Computed values

Formula & Symmetry & System & Method & Result \\
\hline
calcium niobium oxide Ca3Nb2O8 & R-3m, #166 & - & r²SCANh, of the electrons alone, at long wavelengths & n_max − n_min 0.030; refraction index 1.841 \\
calcium vanadium oxide Ca5VO6 & C2/m, #12 & absolute temperature 300 K & r²SCAN+U & κ_L along a in a single 100 nm grain 10 W/mK; lattice thermal conductivity κ_L of an individual 100 nm crystallite along the b axis 9.0 W/mK; single-grain lattice thermal conductivity κ_l (c axis, 100 nm grain) 10 W/mK \\